{"formula": "tetragonal Y₂HfPd₉", "sg": "#123", "xc": "DFT (r2SCAN)", "unscreened Drude plasma energy [eV]": 4.03, "lowest plasmon frequency [eV]": 9.52, "αs (opaque sample) [%]": 50, "luminous transmittance T_lum for a 10 nm thin film [%]": 13, "hyperbolic bandwidth [eV]": 0.00, "⟨ε2^inter⟩ (800–2500 nm)": 6.7}